Rh₂La₃CaSi₆ [P6/mmm, #191]
functional: r2SCAN
unscreened plasma energy of free electrons: 2.80 eV
lowest plasmon: 13.83 eV
sunlight absorbed by an opaque piece: 52 %
daylight through a 10 nm film: 27 %
width of hyperbolic range: 0.00 eV
mean interband ε2 from 800 to 2500 nm: 21

CaZn5Ga2 [Immm]
functional: r2SCAN
unscreened plasma energy of free electrons: 5.83 eV
least unscreened plasma energy over polarisations: 5.34 eV
lowest plasmon: 12.41 eV
plasmonic quality −ε1/ε2 at 633 nm: 0.15
sunlight absorbed by an opaque piece: 36 %
daylight through a 10 nm film: 18 %